Calculated properties

At the derived from perturbation theory for the dielectric response (r²SCAN) level, TlI2 in #2 shows an in-plane birefringence Δn of 1.765.